Simulation summary

Q: What does r²SCAN+rVV10 give for ZnCd₂Hg₂Te₅ (I-4m2, tetragonal)?
A: The hull distance is 11 meV/atom, the E_coh is 2.20 eV/atom, the D_calc is 6.63 g/cm3 and the ΔE_f with SOC is -0.369 eV/atom.

Q: What does r²SCAN give for SrRuO3 (C2221)?
A: The a is 5.589 Å, the b-axis length is 9.606 Å and the c-axis length is 9.355 Å.

Q: What does r²SCAN with spin–orbit coupling give for Re₂BiO₆ (C2/c, monoclinic) (remark: The undoped crystal's own electrons and holes change the coefficient by 10 μV/K or more up to 10²¹ per cm³ at 300 K, up to 10²¹ at 600 K and up to 10²¹ at 900 K, and the second set's often at heavier doping and lower temperature too. Those values, of which some even have their sign reversed, hang on the overlap, and on giving electrons and holes the same relaxation time. r2SCAN can close a real gap. HSE06 gives these bands no gap)?
A: The S_undoped(300 K) with DOS scattering is 4 μV/K, the S_undoped(600 K) with DOS scattering is 15 μV/K and the S_undoped(900 K) with DOS scattering is 29 μV/K.

Q: What does HSE06 with spin–orbit coupling give for conduction electrons in InBiO₄ (P2/c, monoclinic)?
A: The largest ratio of power factor to scattering time at 300 K is 1.7 ×10¹⁰ W/(m K² s), the largest ratio of power factor to scattering time at 600 K is 4.6 ×10¹⁰ W/(m K² s) and the largest ratio of power factor to scattering time at 900 K is 8.2 ×10¹⁰ W/(m K² s).

Q: What does PET-OMAD-S (machine-learned potential) give for Ru₂ZrHfP₂ (P-4m2, tetragonal) (remark: without LO-TO splitting)?
A: The highest-frequency Γ mode without LO–TO splitting is 258 cm⁻¹.

Task: estimate the r²SCAN with HSE06 band edges result for the S_{P} defect in MnP₄ (manganese tetraphosphide) (Cc, monoclinic) (under growth conditions most conducive to the defect, on the 4a site at (0.2, 0.25, 0.44)) (remark: further charges may be stable).
Answer: formation energy (charge +1, Fermi level at VBM) 0.23 eV and formation energy (charge 0, Fermi level at VBM) 1.30 eV

Q: What does r²SCAN+rVV10 give for Cd₄Te₂SeS (I-42m, tetragonal)?
A: The mean phonon frequency ⟨ω⟩ for Cd atoms is 96 cm⁻¹, the mean phonon frequency ⟨ω⟩ for Te atoms is 111 cm⁻¹, the mean phonon frequency ⟨ω⟩ for Se atoms is 141 cm⁻¹ and the mean phonon frequency ⟨ω⟩ for S atoms is 236 cm⁻¹.

Q: What does HSE06 give for SrHBr₃ (Pna2₁, orthorhombic)?
A: The calculated band gap is 5.58 eV.